| Formula | Symmetry | Theory | Result |
|---|---|---|---|
| NbW | Cmmm, no. 65 | GGA-PBE | unit-cell volume (4 atoms) 67.72 Å³ |
| Hf2Nb7C6 | P1 | r²SCAN | conventional cell volume 199.8 Å³; number of formula units Z 1 |
| Hg2MgSSe2 | P3m1 | HSE | unit-cell volume (12 atoms) 326.5 Å³ |
| ZrIrSi | Pnma | PET-OMAD-S (machine-learned potential) | cell volume (Z = 4) 189.3 Å³; volume per atom 15.78 Å³ |
| Sn3TiS2Se3 | P3m1, no. 156 | optB88-vdW | unit cell volume 229.3 Å³; number of formula units Z 1 |
| CsAlBr4 | Pnma | r2SCAN+rVV10 | conventional cell volume 876.0 Å³; number of atoms in the cell 24 |
| La3Ni4P4 | Immm, no. 71 | r2SCAN+rVV10 | unit-cell volume 376.9 Å³; number of formula units Z 2; volume per atom 17.13 Å³ |
| barium metaniobate | Pbcn, no. 60 | HSE | cell volume V (Z = 4) 531.0 Å³ |